SrFe2(SeO3)4 (P2/m), calculated at 600 K / r²SCAN+U / frequency below which heat is carried in 100 nm grains (50%) 55 cm-1 / frequency below which heat is carried in 100 nm grains (90%) 230 cm-1
InGa3N4 (P3m1), calculated at 300 K / r2SCAN / frequency below which heat is carried in 100 nm grains (50%) 150 cm-1 / frequency below which heat is carried in 100 nm grains (90%) 232 cm-1
U2ZrS5 (Pnma), at 600 K / r2SCAN / frequency below which heat is carried in 100 nm grains (50%) 43 cm-1 / frequency below which heat is carried in 100 nm grains (90%) 108 cm-1
hexagonal FeGe, calculated at 600 K / r2SCAN / frequency below which heat is carried in 100 nm grains (50%) 118 cm-1 / frequency below which heat is carried in 100 nm grains (90%) 233 cm-1
ZnP (P-1), calculated at 600 K / r2SCAN / frequency below which heat is carried in 100 nm grains (50%) 69 cm-1 / frequency below which heat is carried in 100 nm grains (90%) 150 cm-1
Ba2CaSeO6 (Fm-3m), calculated at 600 K / r2SCAN / frequency below which heat is carried in 100 nm grains (50%) 83 cm-1 / frequency below which heat is carried in 100 nm grains (90%) 290 cm-1
Ba2MgP2 (Ibam), at 300 K / r²SCAN+rVV10 / frequency below which heat is carried in 100 nm grains (50%) 48 cm-1 / frequency below which heat is carried in 100 nm grains (90%) 182 cm-1
AgAuSe4 (P2/c), at 600 K / r2SCAN / frequency below which heat is carried in 100 nm grains (50%) 27 cm-1 / frequency below which heat is carried in 100 nm grains (90%) 74 cm-1
Ga2Te2S (Cc), calculated at 300 K / r²SCAN+rVV10 / frequency below which heat is carried in 100 nm grains (50%) 42 cm-1 / frequency below which heat is carried in 100 nm grains (90%) 77 cm-1
Sm(SO4)(OH) (P21/c), calculated at 300 K / r2SCAN / frequency below which heat is carried in 100 nm grains (50%) 63 cm-1 / frequency below which heat is carried in 100 nm grains (90%) 181 cm-1
MnCr2Se6 (C2/m), calculated at 300 K / r²SCAN+rVV10 / frequency below which heat is carried in 100 nm grains (50%) 58 cm-1 / frequency below which heat is carried in 100 nm grains (90%) 106 cm-1
Fe2Se3 (C2/m), at 300 K / r2SCAN / frequency below which heat is carried in 100 nm grains (50%) 51 cm-1 / frequency below which heat is carried in 100 nm grains (90%) 143 cm-1
α-AlO(OH), calculated at 300 K / r2SCAN / frequency below which heat is carried in 100 nm grains (50%) 224 cm-1 / frequency below which heat is carried in 100 nm grains (90%) 427 cm-1
BaRuTeO6 (P312), calculated at 600 K / r2SCAN / frequency below which heat is carried in 100 nm grains (50%) 67 cm-1 / frequency below which heat is carried in 100 nm grains (90%) 260 cm-1
ZrVO4 (P2/c), calculated at 300 K / r²SCAN+U / frequency below which heat is carried in 100 nm grains (50%) 126 cm-1 / frequency below which heat is carried in 100 nm grains (90%) 352 cm-1
YCuF5 (C2/c), at 300 K / r2SCAN / frequency below which heat is carried in 100 nm grains (50%) 76 cm-1 / frequency below which heat is carried in 100 nm grains (90%) 311 cm-1
MgZnMn2O6 (R3), at 300 K / r²SCAN+U / frequency below which heat is carried in 100 nm grains (50%) 101 cm-1 / frequency below which heat is carried in 100 nm grains (90%) 280 cm-1
CaPdF4 (I4/mcm), calculated at 600 K / r2SCAN / frequency below which heat is carried in 100 nm grains (50%) 74 cm-1 / frequency below which heat is carried in 100 nm grains (90%) 210 cm-1
Sr2MgBiSb (Cmc21), calculated at 600 K / r²SCAN+rVV10 / frequency below which heat is carried in 100 nm grains (50%) 36 cm-1 / frequency below which heat is carried in 100 nm grains (90%) 88 cm-1